First-principles data

DFT (r2SCAN) run on melt-quenched amorphous W0.5B0.4Ti0.1 (remark: a learned potential made the glass) finished: electronic density of states at the Fermi energy = 0.40 per eV per atom, noninteracting Sommerfeld coefficient = 1.14 ×10⁻⁴ k_B/K per atom
DFT (r2SCAN) run on Mg3Mo2Al18 (space group Fd-3m) finished: average atomic volume at 300 K = 17.03 A^3/atom, ρ(300 K) = 3.18 g/cm³, static-lattice bulk modulus = 98 GPa, modulus of hydrostatic compression at a temperature of 0 K = 96 GPa, modulus of hydrostatic compression at a temperature of 300 K = 93 GPa, heat capacity Cp at 300 K = 529 J/(mol K)
DFT-PBEsol run on Sc2Se3 (space group R-3c) finished: frequency of the lowest Γ-point optical mode (negative values denote imaginary frequencies) = 71.96 cm-1, direction-averaged CLTE at 300 K = 8.777 10⁻⁶/K, mean Gruneisen parameter ⟨γ⟩ (300 K) = 1.125, Cp at 300 K = 119.10 J/(mol K), entropy at 298.15 K = 176.05 J/(mol K)
PBEsol+DMFT run on Ti3S3Se2Te (space group R3) finished: Sommerfeld coefficient = 6.102 mJ/(mol K²)
DFT (r2SCAN) run on RuRhGaSi (space group F-43m) finished: energy above the convex hull = 88 meV atom⁻¹, E_coh per atom = 5.42 eV/atom, DOS at EF = 0.28 per eV per atom, unrenormalized Sommerfeld coefficient γ0 = 2.68 mJ/(mol K²), D_calc = 9.66 g/cm³
PBEsol+DMFT run on TiAl (space group Pmma) finished: Sommerfeld coefficient = 6.112 mJ/(mol K²)
r2SCAN+rVV10 run on CaSc2Te4 (space group P2/m) finished: phonon contribution to the entropy (T = 50 K) = 39.9 J/(mol K), phonon contribution to the entropy (T = 100 K) = 109.9 J/(mol K), phonon contribution to the entropy (T = 200 K) = 211.4 J/(mol K), phonon contribution to the entropy (T = 298 K) = 277.2 J/(mol K), phonon contribution to the entropy (T = 600 K) = 396.9 J/(mol K), phonon contribution to the entropy (T = 1000 K) = 485.1 J/(mol K)
DFT (r2SCAN) run on SrCaAl2 (space group Amm2) finished: energy above the convex hull = 54 meV atom⁻¹, E_coh per atom = 2.99 eV/atom, DOS at EF = 0.64 per eV per atom, unrenormalized Sommerfeld coefficient γ0 = 6.04 mJ/(mol K²), D_calc = 2.40 g/cm³
DFT (r2SCAN) run on Sr2Pt3Zn4Ga (space group P-4m2) finished: energy above the convex hull = 61 meV atom⁻¹, E_coh per atom = 3.59 eV/atom, DOS at EF = 0.41 per eV per atom, unrenormalized Sommerfeld coefficient γ0 = 9.6 mJ/(mol K²), D_calc = 9.24 g/cm³, formation energy E_f calculated with spin–orbit coupling (SOC) = -0.631 eV/atom
DFT (r2SCAN) run on Pa7Te (space group Fm-3m) finished: energy above the convex hull = 0.0 meV atom⁻¹, E_coh per atom = 6.10 eV/atom, DOS at EF = 1.48 per eV per atom, unrenormalized Sommerfeld coefficient γ0 = 27.92 mJ/(mol K²), D_calc = 14.84 g/cm³, formation energy E_f calculated with spin–orbit coupling (SOC) = -0.232 eV/atom
DFT (r2SCAN) run on monoclinic AlGaO3 finished: direction-averaged CLTE at 300 K = 4.607 10⁻⁶/K, mean Gruneisen parameter ⟨γ⟩ (300 K) = 0.954, Cp at 300 K = 85.45 J/(mol K), entropy at 298.15 K = 71.25 J/(mol K)
DFT (r2SCAN) run on Pd6Sn2Ge (space group P-62m) finished: energy above the convex hull = 0.0 meV atom⁻¹, E_coh per atom = 4.44 eV/atom, DOS at EF = 0.20 per eV per atom, unrenormalized Sommerfeld coefficient γ0 = 4.23 mJ/(mol K²), D_calc = 10.66 g/cm³, formation energy E_f calculated with spin–orbit coupling (SOC) = -0.541 eV/atom